Simulation summary

SrCaAlGa (F-43m); HSE06; conventional cell volume (16 atoms): 444.4 Å³; volume per atom: 27.77 Å³
K₂SnAs₂ (Ibam); PBEsol; conventional cell volume: 666.5 Å³; number of atoms in the cell: 20; volume per atom: 33.33 Å³
CoAl₂TiO₆ (R3); r2SCAN+U; conventional cell volume (hexagonal axes): 281.4 Å³; number of atoms in the cell: 30
AgZn₆Al₂ (C2/m); r²SCAN; conventional cell volume: 289.6 Å³; number of atoms in the cell: 18
YZrTe (P4/nmm); mBEEF; conventional cell volume (Z = 2): 148.5 Å³
ordered Zn₀.₇₅Cd₀.₂₅GeN₂ (P1); SevenNet-0 (machine-learned potential); conventional cell volume: 195.3 Å³; number of atoms in the cell: 16
ordered Mg₀.₅Zn₀.₅O (P4/mmm); r²SCAN; conventional cell volume (4 atoms): 38.09 Å³
Bi₂Sb₂P₃Br₃ (Cm); PET-OMAD-S (machine-learned potential); conventional cell volume (Z = 2): 578.3 Å³